Calculated properties

1. BiAl2Se5 (P-1): r2SCAN+rVV10 magnetic moment per atom 0.0 μB/atom
2. Ti3In2N (P4132): DFT (r2SCAN) ρ 6.97 g/cm³, energy above the convex hull of competing phases 201 meV per atom, atomisation energy per atom 4.63 eV atom⁻¹, electronic density of states at the Fermi level N(EF) 0.57 per eV per atom
3. CsY5S8 (C2/m), -1.2% equibiaxial strain in (001): DFT (r2SCAN) cell length a 20.15 angstrom, cell parameter along the b axis 3.952 angstrom, c-axis length 9.801 angstrom, ρ 3.656 g/cm³, mean NN distance 2.746 angstrom, shortest center-to-vertex distance in the Cs coordination polyhedron 3.694 angstrom
4. Hf3Au4Ge2 (P-62m): DFT (r2SCAN) asymmetry parameter of the electric field gradient at Hf 0.01, EFG Vzz (Ge) -7.28 ×10²¹ V/m², asymmetry parameter of the electric field gradient at Ge 0.00
5. Lu2OsPd (P4/mmm): DFT (r2SCAN) volume 19 Å³ per atom
6. Ni0.75Pd2.25B (Pnma), random mixed crystal: DFT (r2SCAN) average Ni–B nearest-neighbor distance 2.05 angstrom, average Pd–B nearest-neighbor distance 2.17 angstrom
7. RbSbB2O6 (Pmn21): DFT (r2SCAN) me* 0.65 m_0
8. KSiAs (P63mc), (0001) face: r2SCAN+rVV10 surface energy 0.6 J/m²
9. Cs2MgI4 (I4/mmm): hybrid DFT (HSE06) computed E_gap 3.5 eV
10. CoAlSi (P4/nmm): WC N(E) within ~0.4 eV of EF 0.514 states/eV per atom
11. KScP4O12 (C2/c): hybrid DFT (HSE06) computed E_gap 6.6 eV
12. Dy3S4 (I-43d): DFT (r2SCAN) Bader volume averaged over Dy sites 15.4 Å^3, Bader volume averaged over S sites 24.0 Å^3
13. Ba2Zn3Ga4Sn (P-4m2): DFT (r2SCAN) (remark: metallic, and in good metals electrons carry most of the heat) B/G 1.87, speed of sound (longitudinal) 3.76 km s⁻¹, sound velocity vT (shear mode) 2.10 km s⁻¹, Debye velocity 2.34 km s⁻¹, Debye temperature (ΘD) 245 K, minimum lattice contribution to the thermal conductivity 0.55 W/(m K)
14. IrCuAl2 (Cmme): DFT (r2SCAN) √⟨u²⟩ per Cartesian component for Ir at 0 K 0.028 angstrom, √⟨u²⟩ per Cartesian component for Cu at 0 K 0.042 angstrom, √⟨u²⟩ per Cartesian component for Al at 0 K 0.047 angstrom
15. hexagonal CdS(11-20)/monoclinic Ta2O5(111) interface: r2SCAN+rVV10 work of separation 0.67 J/m², shortest nearest-neighbor distance across the interface 2.20 angstrom, interfacial dipole -0.15 eV
16. Ti2PtGa3 (P63/mmc): DFT (r2SCAN) computed SOC-corrected band gap 0.00 eV